BAl4P4As [I-4, no. 82]
functional: TASK
electron effective mass m*: 0.32 m₀

interface between PtGe2 and AlN(000-1)
functional: r2SCAN meta-GGA
areal energy density of the interface: 1.61 J m⁻²

Li2MgGeTe4 [I-4, no. 82], (001)-plane biaxial strain: -1%
functional: r2SCAN meta-GGA
strain-induced change in total energy: 0.495 meV per atom
avg. in-plane stress (+ = tension): -0.257 GPa

YScCu4 [Immm, no. 71]
functional: r2SCAN meta-GGA
Y 4d partial density of states at the Fermi level per eV per Y atom: 0.83
Sc 3d partial density of states at the Fermi level per eV per Sc atom: 1.00
Cu 3d partial density of states at the Fermi level per eV per Cu atom: 0.074

Li2CrO3 [C2/c]
functional: r2SCAN+U
bulk modulus B0: 136 GPa

Bi3SbS3Te3 [Cm], neutral Te-on-S antisite (next to 3 Bi and 3 Sb), 30-atom cell
functional: r2SCAN+D3(BJ)
average outward movement of the atoms coordinating the defect site: 0.161 angstrom
maximum displacement of a host atom from its unrelaxed position: 0.420 angstrom

NbSnTe2SSe [Pm, no. 6]
functional: rev-vdW-DF2
near-Fermi-level density of states (DOS, window half-width ≈ 0.4 eV): 0.360 states/eV per atom

Zr6S3Se8Cl, sheet, middle dopant pair
functional: mTASK
remark: doubtful
net spin magnetic moment per cell: 0.006 Bohr magnetons

Mn3CrSe6 [R-3]
functional: r2SCAN meta-GGA
nearest-neighbour Mn–Se distance: 2.55 angstrom
nearest-neighbour Cr–Se distance: 2.56 angstrom

TlFeTeO6 [P-31c]
functional: r2SCAN+U
me* (∥ ab): 0.27 m₀
electron effective mass along the c axis: 0.24 m₀

cubic LuPd(111) contact to orthorhombic CaCl2(010)
functional: r2SCAN+rVV10 with HSE06 band edges
remark: this method failed a lab check: a barrier's change between two metals on one substrate
Schottky barrier to the conduction band: 2.55 eV
Schottky barrier to the valence band: 4.50 eV

Na2UO3 [C2/m, no. 12]
functional: mBEEF
remark: doubtful: the cell isn't fully relaxed
formation enthalpy: -2.56 eV atom⁻¹

Ba2PdO2F2 [I4/mmm, no. 139]
functional: r2SCAN meta-GGA
bulk modulus B0: 90 GPa

Sr2Sb2O2Te3 [C2/m, no. 12]
functional: HSE06+SOC
intrinsic S at T = 600 K (DOS scattering model): 370 uV/K
intrinsic S at T = 900 K (DOS scattering model): 246 uV/K

Ga2Si2O7 [P21/c], (001) surface, ending in half a plane of O over GaO, from the bulk band edges
functional: r2SCAN meta-GGA
E_vac − E_VBM: 9.24 eV

MgTi2V [P4/mmm, no. 123]
functional: r2SCAN meta-GGA
local magnetic moment on Mg: -0.04 Bohr magnetons
local magnetic moment on Ti: -0.28 Bohr magnetons
local magnetic moment on V: 1.70 Bohr magnetons

GaS [P-6m2, no. 187], holes
functional: r2SCAN+SOC
Seebeck coefficient S at T = 300 K and doping concentration 1e+18 cm⁻³: 498 uV/K
Seebeck coefficient S at T = 300 K and doping concentration 1e+19 cm⁻³: 302 uV/K
Seebeck coefficient S at T = 300 K and doping concentration 1e+20 cm⁻³: 123 uV/K

BaSb2O6 [P-31m], at 600 K
functional: r2SCAN meta-GGA
lattice thermal conductivity: 4.1 W/mK
monoisotopic lattice thermal conductivity: 4.1 W/mK
phonon thermal conductivity κph in grains of size 100 nm: 3.4 W/mK
lattice thermal diffusivity (D_lat): 1.7 mm²/s
constant-volume heat capacity: 2.41 MJ/(m³ K)
anharmonic linewidth/frequency (heat-capacity-weighted, %): 2.1

LiYGa4 [P-6m2, no. 187]
functional: r2SCAN meta-GGA
interband part of Im ε(ω) at a photon energy of 0.5 eV: 7.2
interband part of Im ε(ω) at a photon energy of 0.75 eV: 7.3
interband part of Im ε(ω) at a photon energy of 1 eV: 9.6
interband part of Im ε(ω) at a photon energy of 1.25 eV: 23
interband part of Im ε(ω) at a photon energy of 1.5 eV: 41
interband part of Im ε(ω) at a photon energy of 2 eV: 35

Sr2CaF6 [Immm, no. 71], T = 600 K
functional: r2SCAN meta-GGA
median MFP of heat-carrying phonons: 9.4 nm
κ-weighted median phonon speed: 2.9 km/s
median τ of heat-carrying phonons: 2.9 ps

NbO2(010) slab [P2_1/c, no. 14]
functional: r2SCAN meta-GGA
surface energy γ: 1.18 J m⁻²

Ac2MgRhO6 [P2_1/c, no. 14]
functional: r2SCAN meta-GGA
zz component of the Mg electric-field-gradient tensor in its principal axis system: 0.48 ×10²¹ V/m²
ηQ(Mg): 0.57
absolute value of the nuclear quadrupole coupling constant of magnesium: 2.29 MHz
highest pure quadrupole resonance frequency of magnesium: 0.652 MHz
zz component of the Rh electric-field-gradient tensor in its principal axis system: -15.5 ×10²¹ V/m²
ηQ(Rh): 0.09

CaLa2ZnN [P4/mmm, no. 123]
functional: r2SCAN+rVV10
atomic volume: 24.8 A^3/atom

Mn2NbSe6 [C2/m, no. 12], neutral point defect V_{Nb}, under niobium-rich conditions
functional: r2SCAN+rVV10
E_f: 4.05 eV

Ca6Co2Sn7 [C2/m, no. 12]
functional: r2SCAN meta-GGA
Co-site μ_spin magnitude (incl. SOC): 1.64 Bohr magnetons

beta-BaZrF6(201) slab, outermost layer 4 F, subsurface 2 F, from the bulk band edges
functional: HSE06 hybrid DFT
E_vac − E_VBM: 10.11 eV

cubic TaN(100) with a B2 HoMg(100) overlayer, coincidence cell 2
functional: r2SCAN+rVV10
interface separation energy: 2.57 J m⁻²
minimum distance across the interface d_min: 2.16 angstrom
ΔΦ (HoMg relative to TaN): -0.0871 eV

cubic CsK2Sb, point defect Ba_{Cs}, in the growth limit that most favours this defect
functional: r2SCAN+rVV10 with HSE06 band edges
remark: further charges may be stable
E_form at the VBM (q = +1): -0.10 eV

ordered Sb2S1.5SeTe0.5 [P3m1, no. 156]
functional: HSE06+D3
atomic volume: 26.9 A^3/atom

MoPt6Zn [P4/mmm]
functional: HSE06 hybrid DFT
lowest zone-center optical phonon frequency (negative if imaginary): 89.10 cm-1

BaCoNbO5 [C2/c, no. 15]
functional: r2SCAN+U
energy above the hull (EAH): 96 meV per atom
crystal density: 5.31 g/cm3

NbRh2 [Pnma, no. 62]
functional: r2SCAN meta-GGA
reflectance trough wavelength: 610 nm
reflectance at the dip minimum: 58 %